r2SCAN+U predicts that BiCoFeO₅ (space group Pbam, orthorhombic) has a ΔHf of -1.33 eV atom⁻¹. r²SCAN gives HfZrMoPt (space group P4mm, tetragonal) a modulus of rigidity of 58.7 GPa, an E of 159 GPa, a negative ratio of transverse to axial strain of 0.35, a crystallographic density Dx of 12.8 g/cm³, a bulk modulus of 176 GPa and a universal anisotropic index of 0.25. r²SCAN gives CaCo₁₂B₆ (space group R3̄m, rhombohedral) (no spin) a ΔHf of -0.12 eV atom⁻¹. r²SCAN predicts that MnAu8Ga2 (space group C2/m) has an occupation n_4p per Ga atom of 2.5 and a mean energy of the filled gallium 4p states measured from the Fermi level of -4.43 eV. r²SCAN predicts that RbCuHgF6 (space group Imma) has a hole effective mass along [100] of 1.5 mₑ, a hole effective mass along b of 6.4 mₑ and a hole effective mass along [001] of 6.9 mₑ. GGA-PBEsol predicts that a neutral K vacancy (next to 2 F and 4 H) in K4H3F (space group I4/mmm) (32-atom cell) has a calculated largest energy gap near the Fermi level of 3.502 eV and a calculated energy gap between occupied and unoccupied states of 0.000 eV. r²SCAN gives BaAl₂As₂O₇ (space group R32, rhombohedral) a ΔHf of -2.54 eV atom⁻¹. r2SCAN+D3(BJ)-ATM predicts that Oᵢ× in SrZn₃Ga₂ (space group P6/mmm, hexagonal) (36-atom cell) has an average DOS within approximately ±0.4 eV of the Fermi level of 0.295 states/eV per atom. HSE gives SnGe2C (space group R3m) an atomic volume of 19.3 Å³/atom. r2SCAN+rVV10 gives LaCuPI (space group R3̄m, rhombohedral) an in-plane (ab) electron effective mass of 0.69 mₑ and an electron effective mass along the c axis of 1.4 mₑ. HSE predicts that Co_Se (site 2 of 3) in ZrSe₃ (space group P2₁/m, monoclinic) (1 in 24) has a calculated energy gap between occupied and unoccupied states of 0.000 eV, a net spin magnetic moment per cell of 3 μ_B and a highest spin magnetic moment among all atomic sites of 1.949 μ_B. r2SCAN with the gap of HSE06, with independent particles predicts that BaCaTi₂O₆ (space group Amm2, orthorhombic) has an optical constant k of the film at 633 nm of 0.00 and a refractive index n of the film at 633 nm of 2.14.